| Formula | Space group | System | Functional | Remark | Result |
|---|---|---|---|---|---|
| Zr2TlC | P63/mmc | electrons | r²SCAN with spin–orbit coupling | The undoped crystal's own electrons and holes change the coefficient by 10 μV/K or more up to 10²¹ per cm³ at 300 K, up to 10²¹ at 600 K and up to 10²¹ at 900 K, and the second set's often at heavier doping and lower temperature too. Those values, of which some even have their sign reversed, hang on the overlap, and on giving electrons and holes the same relaxation time. r2SCAN can close a real gap. HSE06 gives these bands no gap | Seebeck coefficient at 600 K (doping 1e+18 per cm³) 16 μV/K; Seebeck coefficient at 600 K (doping 1e+19 per cm³) 16 μV/K; Seebeck coefficient at 600 K (doping 1e+20 per cm³) 16 μV/K; Seebeck coefficient at 600 K (doping 1e+21 per cm³) 14 μV/K |
| olivine-type LiScGeO$_4$ | - | p-type conduction | r²SCAN with spin–orbit coupling | - | Seebeck coefficient at 600 K (doping 1e+18 per cm³) 779 μV/K; Seebeck coefficient at 600 K (doping 1e+19 per cm³) 580 μV/K; Seebeck coefficient at 600 K (doping 1e+20 per cm³) 383 μV/K; Seebeck coefficient at 600 K (doping 1e+21 per cm³) 190 μV/K |
| CuCoPtS$_4$ | Imma, No. 74 | p-type conduction | HSE06 with spin–orbit coupling | - | Seebeck coefficient at 600 K (doping 1e+18 per cm³) 698 μV/K; Seebeck coefficient at 600 K (doping 1e+19 per cm³) 501 μV/K; Seebeck coefficient at 600 K (doping 1e+20 per cm³) 311 μV/K; Seebeck coefficient at 600 K (doping 1e+21 per cm³) 153 μV/K |
| BaSb$_2$B$_4$O$_{12}$ | C2/c, No. 15 | conduction electrons | HSE06 with spin–orbit coupling | - | Seebeck coefficient at 600 K (doping 1e+18 per cm³) -536 μV/K; Seebeck coefficient at 600 K (doping 1e+19 per cm³) -340 μV/K; Seebeck coefficient at 600 K (doping 1e+20 per cm³) -160 μV/K; Seebeck coefficient at 600 K (doping 1e+21 per cm³) -32 μV/K |
| Zn$_3$(BO$_3$)(PO$_4$) | Cm, No. 8 | conduction electrons | r²SCAN with spin–orbit coupling | - | Seebeck coefficient at 600 K (doping 1e+18 per cm³) -479 μV/K; Seebeck coefficient at 600 K (doping 1e+19 per cm³) -284 μV/K; Seebeck coefficient at 600 K (doping 1e+20 per cm³) -114 μV/K |
| WO(P2O7) | C2/m | electrons | r²SCAN with spin–orbit coupling | - | Seebeck coefficient at 600 K (doping 1e+18 per cm³) -741 μV/K; Seebeck coefficient at 600 K (doping 1e+19 per cm³) -542 μV/K; Seebeck coefficient at 600 K (doping 1e+20 per cm³) -345 μV/K; Seebeck coefficient at 600 K (doping 1e+21 per cm³) -151 μV/K |
| C$_4$H$_6$ClLiN$_2$ | Pca2$_1$, No. 29 | p-type conduction | r²SCAN with spin–orbit coupling | - | Seebeck coefficient at 600 K (doping 1e+18 per cm³) 742 μV/K; Seebeck coefficient at 600 K (doping 1e+19 per cm³) 544 μV/K; Seebeck coefficient at 600 K (doping 1e+20 per cm³) 344 μV/K; Seebeck coefficient at 600 K (doping 1e+21 per cm³) 135 μV/K |
| ZrNb$_3$O$_6$ | R$\bar{3}$, No. 148 | conduction electrons | r²SCAN with spin–orbit coupling | The undoped crystal's own electrons and holes change the coefficient by 10 μV/K or more up to 10¹⁸ per cm³ at 900 K, and the second set's often at heavier doping and lower temperature too. Those values hang on the gap, and on giving electrons and holes the same relaxation time. r2SCAN usually makes a gap too narrow. HSE06 gives these bands a gap of 1.93 eV | Seebeck coefficient at 600 K (doping 1e+18 per cm³) -762 μV/K; Seebeck coefficient at 600 K (doping 1e+19 per cm³) -563 μV/K; Seebeck coefficient at 600 K (doping 1e+20 per cm³) -364 μV/K; Seebeck coefficient at 600 K (doping 1e+21 per cm³) -158 μV/K |
| GaSe | P$\bar{6}$m2, No. 187 | p-type conduction | r²SCAN with spin–orbit coupling | - | Seebeck coefficient at 600 K (doping 1e+18 per cm³) 525 μV/K; Seebeck coefficient at 600 K (doping 1e+19 per cm³) 328 μV/K; Seebeck coefficient at 600 K (doping 1e+20 per cm³) 149 μV/K |
| Ba$_3$V$_2$Se$_8$ | R$\bar{3}$m, No. 166 | p-type conduction | r²SCAN with spin–orbit coupling | The undoped crystal's own electrons and holes change the coefficient by 10 μV/K or more up to 10¹⁸ per cm³ at 900 K, and the second set's often at heavier doping and lower temperature too. Those values hang on the gap, and on giving electrons and holes the same relaxation time. r2SCAN usually makes a gap too narrow. HSE06 gives these bands a gap of 1.50 eV | Seebeck coefficient at 600 K (doping 1e+18 per cm³) 567 μV/K; Seebeck coefficient at 600 K (doping 1e+19 per cm³) 370 μV/K; Seebeck coefficient at 600 K (doping 1e+20 per cm³) 184 μV/K; Seebeck coefficient at 600 K (doping 1e+21 per cm³) 92 μV/K |
| HgCd$_3$Te$_4$ | P$\bar{4}$3m, No. 215 | p-type conduction | HSE06 with spin–orbit coupling | - | Seebeck coefficient at 600 K (doping 1e+18 per cm³) 547 μV/K; Seebeck coefficient at 600 K (doping 1e+19 per cm³) 350 μV/K; Seebeck coefficient at 600 K (doping 1e+20 per cm³) 168 μV/K; Seebeck coefficient at 600 K (doping 1e+21 per cm³) 57 μV/K |
| Na(C$_2$H$_5$O$_2$N)(NO$_3$) | Cc, No. 9 | conduction electrons | r²SCAN with spin–orbit coupling | The electrons are so heavy that they may hop rather than move in bands, which the calculation assumes | Seebeck coefficient at 600 K (doping 1e+18 per cm³) -753 μV/K; Seebeck coefficient at 600 K (doping 1e+19 per cm³) -555 μV/K; Seebeck coefficient at 600 K (doping 1e+20 per cm³) -356 μV/K; Seebeck coefficient at 600 K (doping 1e+21 per cm³) -158 μV/K |